First-principles data

r²SCAN+rVV10 shifted to the HSE06 gap gives C5H4OS3 in No. 14 a n (λ = 589 nm, E at 23° to a) of 1.76, a nb(589 nm) of 2.17 and a RI at 589 nm (16° from the c axis) of 2.24. r²SCAN+rVV10 shifted to the HSE06 gap gives NaLiPuCl6 in P-31c a refractive index perpendicular to the c axis at 589 nm of 1.84 and a nc(589 nm) of 1.79.